compound & theory & interlayer adhesion energy [meV/Å²] & d$_{int}$ [angstrom] & potential step due to the interface dipole [eV] \\
\hline
bilayer with HfSe$_{2}$ on top of WTeS & r²SCAN+rVV10 & 15.60 & 3.397 & -0.001 \\
bilayer with HfSSe on top of WTeS & r²SCAN+rVV10 & 15.69 & 3.416 & 0.005 \\
PtTeSe on SiH & r²SCAN+rVV10 & 8.81 & 2.704 & 0.083 \\
bilayer with SnO on top of BiTeI & r²SCAN+rVV10 & 9.85 & 3.94 & -0.0322 \\